Calculated properties

- K2Sb4S7 (space group No. 15): r2SCAN+rVV10 C_V at 50 K 116 J/(mol K), C_V at 100 K 208 J/(mol K), C_V at 200 K 281 J/(mol K), C_V at 298 K 303 J/(mol K), C_V at 600 K 318 J/(mol K), C_V at 1000 K 322 J/(mol K)
- dicalcium ruthenate (Ca2RuO4) (space group No. 14): DFT (r2SCAN) C_V at 50 K 18.9 J/(mol K), C_V at 100 K 58.8 J/(mol K), C_V at 200 K 114.8 J/(mol K), C_V at 298 K 140.7 J/(mol K), C_V at 600 K 164.5 J/(mol K), C_V at 1000 K 170.8 J/(mol K)
- KNiPS4 (space group No. 136): r2SCAN+rVV10 C_V at 50 K 45.5 J/(mol K), C_V at 100 K 86.8 J/(mol K), C_V at 200 K 130.9 J/(mol K), C_V at 298 K 149.8 J/(mol K), C_V at 600 K 167.3 J/(mol K), C_V at 1000 K 172.2 J/(mol K)
- Li2TaO3 (space group No. 70): DFT (r2SCAN) C_V at 50 K 13.2 J/(mol K), C_V at 100 K 41.4 J/(mol K), C_V at 200 K 89.4 J/(mol K), C_V at 298 K 114.6 J/(mol K), C_V at 600 K 139.2 J/(mol K), C_V at 1000 K 145.8 J/(mol K)
- V2O5 (space group Pnma): r2SCAN+rVV10 C_V at 50 K 29.4 J/(mol K), C_V at 100 K 60.9 J/(mol K), C_V at 200 K 100.1 J/(mol K), C_V at 298 K 123.2 J/(mol K), C_V at 600 K 155.4 J/(mol K), C_V at 1000 K 166.6 J/(mol K) [experiment: V2O5 (Pmmn): heat capacity 130.6 J/(mol K) (298.15 K)]
- Ba3Y2F12 (space group No. 127): DFT (r2SCAN) C_V at 50 K 97 J/(mol K), C_V at 100 K 214 J/(mol K), C_V at 200 K 337 J/(mol K), C_V at 298 K 379 J/(mol K), C_V at 600 K 411 J/(mol K), C_V at 1000 K 420 J/(mol K)
- PdV2O6 (space group No. 15): DFT (r2SCAN) C_V at 50 K 31.5 J/(mol K), C_V at 100 K 74.7 J/(mol K), C_V at 200 K 131.4 J/(mol K), C_V at 298 K 162.9 J/(mol K), C_V at 600 K 202.5 J/(mol K), C_V at 1000 K 216.0 J/(mol K)
- ordered Mg0.5Zn0.5Te (space group No. 31): r2SCAN+rVV10 C_V at 50 K 20.2 J/(mol K), C_V at 100 K 34.6 J/(mol K), C_V at 200 K 44.8 J/(mol K), C_V at 298 K 47.4 J/(mol K), C_V at 600 K 49.2 J/(mol K), C_V at 1000 K 49.6 J/(mol K)
- LaMg2Ni9 (space group No. 166): DFT (r2SCAN) C_V at 50 K 64 J/(mol K), C_V at 100 K 173 J/(mol K), C_V at 200 K 256 J/(mol K), C_V at 298 K 278 J/(mol K), C_V at 600 K 294 J/(mol K), C_V at 1000 K 298 J/(mol K)
- ZrSn2Se4 (space group Pbam): r2SCAN+rVV10 C_V at 50 K 77.0 J/(mol K), C_V at 100 K 131.6 J/(mol K), C_V at 200 K 161.7 J/(mol K), C_V at 298 K 168.7 J/(mol K), C_V at 600 K 172.9 J/(mol K), C_V at 1000 K 174.3 J/(mol K)
- YCuF6 (space group No. 148): DFT (r2SCAN) C_V at 50 K 35.2 J/(mol K), C_V at 100 K 83.2 J/(mol K), C_V at 200 K 141.6 J/(mol K), C_V at 298 K 168.0 J/(mol K), C_V at 600 K 190.4 J/(mol K), C_V at 1000 K 196.0 J/(mol K)
- TbCl2F (space group No. 15): DFT (r2SCAN) C_V at 50 K 26.8 J/(mol K), C_V at 100 K 59.6 J/(mol K), C_V at 200 K 84.4 J/(mol K), C_V at 298 K 92.0 J/(mol K), C_V at 600 K 97.6 J/(mol K), C_V at 1000 K 98.8 J/(mol K)